Computed values

| crystal | symmetry | method | remark | Pugh's ratio B/G | longitudinal wave speed cL [km/s] | transverse sound velocity [km/s] | mean acoustic wave velocity [km/s] | Debye temperature θD [K] | κph,min [W/(m K)] |
|---|---|---|---|---|---|---|---|---|---|
| tetragonal Sr₅Zn₃ | I4/mcm, No. 140 | r2SCAN | metallic, and in good metals electrons carry most of the heat | 1.92 | 3.18 | 1.76 | 1.96 | 177 | 0.34 |
| tetragonal Sr₅Au₂O₈ | I4/mmm, No. 139 | r2SCAN | - | 2.50 | 4.70 | 2.40 | 2.69 | 324 | 0.87 |